| Compound | Symmetry | Functional | Remark | Result |
|---|---|---|---|---|
| SrAgF4 | C2/m | r2SCAN shifted to the HSE06 gap | - | threshold energy for direct absorption of 1 per micrometer 3.16 eV; computed excess of the optical onset over the energy gap 0.10 eV; threshold energy for direct absorption of 10 per micrometer 3.16 eV; linear absorption coefficient (direct transitions, 589 nm) 0.00 per μm; ideal solar cell efficiency for a 0.5 μm thick absorber with direct absorption only 1.0 % |
| Rb16PbHg7F32(201) | P4/mmm | r2SCAN | perhaps lowered by a distortion | E_surf 0.22 J/m^2 |
| NaV4O8 | Cm | r2SCAN+U shifted to the HSE06 gap | - | RI (long-wavelength limit) 2.60; high-frequency dielectric constant 6.75; n at 589 nm 2.51; Δn (long-wavelength limit) 0.298; birefringence at a wavelength of 589 nm 1.052; threshold energy for direct absorption of 1 per micrometer 1.52 eV |
| CaNbSbO6 | P-31c | r2SCAN | - | splitting of the top two valence bands 0.00 eV |